Within PBEsol, tetragonal ZrSiS (P4/nmm, No. 129) is found to have an entropy (298.15 K) of 66.33 J/(mol K).
tetragonal scandium gallium nitride Sc2GaN3 (I4/mmm, No. 139) was studied in PBEsol, where its entropy (298.15 K) equals 112.14 J/(mol K).
hexagonal Be (P6_3/mmc, No. 194) was studied in PET-OMAD-S (machine-learned potential), where its entropy (298.15 K) equals 8.966 J/(mol K). As measured, it has a standard entropy of 9.5 J/(mol K) (298.15 K).
Within PET-OMAD-S (machine-learned potential), trigonal Au-Ag-In compound AuAg2In (P-3m1, No. 164) is found to have an entropy (298.15 K) of 180.36 J/(mol K).